## HfO2 (Pca21), Al on Hf's site next to Ta on Hf's site
DFT-r2SCAN results
remark: some electrons of Al_Hf–Ta_Hf(-8) may be the host's own; Al_Hf–Ta_Hf(-8) may not be converged
metastable transition level above valence band (-7/-8): 5.00 eV